DFT results

formula	functional	remark	result
AlAs(110) on Ba2MgWO6(110)	r²SCAN+rVV10	-	work of separation 0.967 J/m²; shortest distance across 1.80 Å; interface dipole 1.60 eV
PbSe(100) on CdTe(100)	r²SCAN+rVV10	-	work of separation 0.45 J/m²; shortest distance across 2.77 Å; interface dipole -0.70 eV
Rh(111) on ZnSe(111)A	r²SCAN+rVV10	this method failed a lab check: work of separation	work of separation 1.77 J/m²
WSi2(101) on Y2O3(110)	r²SCAN+rVV10	this method failed a lab check: work of separation	work of separation 1.33 J/m²